Computed values

β-Mo₂NdRbO₈, rubidium-on-neodymium antisite (Rb_Nd), optimal growth conditions for forming the defect / r2SCAN with HSE06 band edges / formation energy (charge -1, Fermi level at VBM) 5.34 eV / formation energy (charge -2, Fermi level at VBM) 7.72 eV
fluorite NpO₂, (110) slab, 9.4-Å-thick slab / PBEsol / surface energy γ 1.3 J/m²
AlNi₄Li₅O₁₀ (#1) / r2SCAN+U / valence-band separation E_v1 − E_v2 within the VBM spin channel 0.07 eV
cubic Cu₃TaSe₄(110) with a cubic CdTe(110) overlayer / r2SCAN+rVV10 / work of separation 0.53 J/m² / shortest nearest-neighbor distance across the interface 2.46 Å / interface dipole barrier 0.22 eV
Cu₄BaS₃ (#63), copper vacancy (V_Cu), 8f site at (0, 0.09, 0.52), most favorable growth conditions for the defect / r2SCAN with HSE06 band edges (remark: The perfect crystal gains by a distortion that a defect or a carrier set off in another calculation, so it is probably unstable at 0 K, and these numbers are for the undistorted form) / formation energy ΔE_f with the Fermi level at the center of the bandgap -0.13 eV
Ti2Nb3N5 (P-6m2) / HSE06 / net magnetization 0.2 Bohr magnetons per atom
BaPdPt (Imma) / r2SCAN / Ba-5d N(E_F) per eV per Ba atom 0.17 / Pd-4d N(E_F) per eV per Pd atom 0.12 / Pt-5d N(E_F) per eV per Pt atom 0.20
Zn₃S₂Se (#160) / PBEsol+U / atomic volume 20 A^3/atom
BeV₂Ta₃Si₃ (#193) / LDA / E_form -0.6 eV atom⁻¹
ZrMo2O8 (C2/c) / r2SCAN / rms vibrational amplitude of O in the a direction at 298 K 0.111 Å / r.m.s. amplitude of vibration of oxygen parallel to the b axis at 298 K 0.109 Å / root-mean-square displacement of oxygen along the c axis at 298 K 0.107 Å
La₃NTeSe (#11) / r2SCAN+rVV10 / computed E_g (with SOC) 0.00 eV
TmAl3C3 (P63/mmc) / r2SCAN / conduction-band Fröhlich electron–phonon coupling constant 1.00 / electron polaron binding energy 47 meV / electron polaron mass 0.39 mₑ / Fröhlich polaron coupling constant for holes 1.11 / hole-polaron binding energy E_b 50 meV / effective mass of the hole polaron 0.46 mₑ
NbTa₂SiC₄ (#156) / PBEsol / elastic constant C33 377.5 GPa / elastic constant C44 53.61 GPa / ν_VRH 0.340 / polycrystalline longitudinal sound velocity 6.097 km s⁻¹ / polycrystalline shear wave velocity 3.002 km s⁻¹ / elastic-constant Debye temperature T_D 426.9 K
CeScI6 (P-31m) / r2SCAN+rVV10 / net magnetization 0.1 Bohr magnetons per atom
cubic Al₃Ti / r2SCAN / abs. cross section per particle volume (small sphere in water, 400–700 nm) 13 μm²/μm³ / abs. cross section per particle volume (small sphere in water, 700–1350 nm) 7.7 μm²/μm³
MoTi₂ (#139) / r2SCAN / ρλ product along the least favorable axis 14.5 ×10⁻¹⁶ Ω m² / spin polarization of the current 18 %